Within r²SCAN, CaY₂SnO₆ (space group R3, no. 146) is found to have a nearest-neighbour Sn–O distance of 2.07 Å, a nearest-neighbour Y–O distance of 2.21 Å and a nearest-neighbour Ca–O distance of 2.26 Å.
Within r²SCAN, FrEuF₃ (space group Pm-3m, no. 221) is found to have a nearest-neighbour Eu–F distance of 2.40 Å and a nearest-neighbour Fr–F distance of 3.40 Å.